First-principles data

* Li3BiO(OH)4·2H2O [P-1, no. 2]: r2SCAN+rVV10 shifted to the HSE06 gap direct-transition absorption onset at α = 1 × 10⁴ cm⁻¹ 5.65 eV, computed optical absorption onset relative to E_g 0.12 eV, direct-transition absorption onset at α = 10 × 10⁴ cm⁻¹ 5.82 eV, linear absorption coefficient (direct transitions, 589 nm) 0.00 per μm, theoretical maximum power conversion efficiency of a 0.5 μm thick solar cell from direct absorption 0.0 %
* CdNi(SO4)2 [P-3m1, no. 164]: r2SCAN+U shifted to the HSE06 gap direct-transition absorption onset at α = 1 × 10⁴ cm⁻¹ 5.49 eV, computed optical absorption onset relative to E_g 0.33 eV, direct-transition absorption onset at α = 10 × 10⁴ cm⁻¹ 5.76 eV, linear absorption coefficient (direct transitions, 589 nm) 0.00 per μm, theoretical maximum power conversion efficiency of a 0.5 μm thick solar cell from direct absorption 0.0 %
* Ca3SnCl8 [R-3m, no. 166]: r2SCAN+rVV10 shifted to the HSE06 gap direct-transition absorption onset at α = 1 × 10⁴ cm⁻¹ 4.69 eV, computed optical absorption onset relative to E_g 0.30 eV, direct-transition absorption onset at α = 10 × 10⁴ cm⁻¹ 4.70 eV, linear absorption coefficient (direct transitions, 589 nm) 0.00 per μm, theoretical maximum power conversion efficiency of a 0.5 μm thick solar cell from direct absorption 0.0 %
* BaB2O4 [R-3c, no. 167]: r2SCAN shifted to the HSE06 gap direct-transition absorption onset at α = 1 × 10⁴ cm⁻¹ 6.85 eV, computed optical absorption onset relative to E_g 0.66 eV, direct-transition absorption onset at α = 10 × 10⁴ cm⁻¹ 8.23 eV, linear absorption coefficient (direct transitions, 589 nm) 0.00 per μm, theoretical maximum power conversion efficiency of a 0.5 μm thick solar cell from direct absorption 0.0 %
* CsBiZnF6 [P-31c, no. 163]: r2SCAN shifted to the HSE06 gap direct-transition absorption onset at α = 1 × 10⁴ cm⁻¹ 6.25 eV, computed optical absorption onset relative to E_g 0.29 eV, direct-transition absorption onset at α = 10 × 10⁴ cm⁻¹ 6.48 eV, linear absorption coefficient (direct transitions, 589 nm) 0.00 per μm, theoretical maximum power conversion efficiency of a 0.5 μm thick solar cell from direct absorption 0.0 %
* KNaPrTaO5 [P4/nmm, no. 129]: r2SCAN shifted to the HSE06 gap (remark: 4f levels left out) direct-transition absorption onset at α = 1 × 10⁴ cm⁻¹ 5.88 eV, computed optical absorption onset relative to E_g 0.98 eV, direct-transition absorption onset at α = 10 × 10⁴ cm⁻¹ 6.51 eV, linear absorption coefficient (direct transitions, 589 nm) 0.00 per μm, theoretical maximum power conversion efficiency of a 0.5 μm thick solar cell from direct absorption 0.0 %
* LN-type ZnTiO3: r2SCAN shifted to the HSE06 gap direct-transition absorption onset at α = 1 × 10⁴ cm⁻¹ 4.66 eV, computed optical absorption onset relative to E_g 0.09 eV, direct-transition absorption onset at α = 10 × 10⁴ cm⁻¹ 4.82 eV, linear absorption coefficient (direct transitions, 589 nm) 0.00 per μm, theoretical maximum power conversion efficiency of a 0.5 μm thick solar cell from direct absorption 0.0 %
* Pa2PuO7 [R-3m, no. 166]: r2SCAN shifted to the HSE06 gap direct-transition absorption onset at α = 1 × 10⁴ cm⁻¹ 3.39 eV, computed optical absorption onset relative to E_g 0.48 eV, direct-transition absorption onset at α = 10 × 10⁴ cm⁻¹ 4.72 eV, linear absorption coefficient (direct transitions, 589 nm) 0.00 per μm, theoretical maximum power conversion efficiency of a 0.5 μm thick solar cell from direct absorption 1.4 %
* C6H18Cl4P2Si [P2_1/c, no. 14]: r2SCAN+rVV10 shifted to the HSE06 gap direct-transition absorption onset at α = 1 × 10⁴ cm⁻¹ 5.55 eV, computed optical absorption onset relative to E_g 0.00 eV, direct-transition absorption onset at α = 10 × 10⁴ cm⁻¹ 5.72 eV, linear absorption coefficient (direct transitions, 589 nm) 0.00 per μm, theoretical maximum power conversion efficiency of a 0.5 μm thick solar cell from direct absorption 0.0 %
* Na3Co3MnO8 [R-3m]: r2SCAN+U shifted to the HSE06 gap direct-transition absorption onset at α = 1 × 10⁴ cm⁻¹ 3.75 eV, computed optical absorption onset relative to E_g 0.04 eV, direct-transition absorption onset at α = 10 × 10⁴ cm⁻¹ 4.13 eV, linear absorption coefficient (direct transitions, 589 nm) 0.00 per μm, theoretical maximum power conversion efficiency of a 0.5 μm thick solar cell from direct absorption 0.4 %
* LiHC2O2 [P-1, no. 2]: r2SCAN shifted to the HSE06 gap direct-transition absorption onset at α = 1 × 10⁴ cm⁻¹ 4.69 eV, computed optical absorption onset relative to E_g 0.09 eV, direct-transition absorption onset at α = 10 × 10⁴ cm⁻¹ 4.72 eV, linear absorption coefficient (direct transitions, 589 nm) 0.00 per μm, theoretical maximum power conversion efficiency of a 0.5 μm thick solar cell from direct absorption 0.0 %
* CaInTaO5 [C2/c, no. 15]: r2SCAN shifted to the HSE06 gap direct-transition absorption onset at α = 1 × 10⁴ cm⁻¹ 4.80 eV, computed optical absorption onset relative to E_g 0.50 eV, direct-transition absorption onset at α = 10 × 10⁴ cm⁻¹ 5.43 eV, linear absorption coefficient (direct transitions, 589 nm) 0.00 per μm, theoretical maximum power conversion efficiency of a 0.5 μm thick solar cell from direct absorption 0.0 %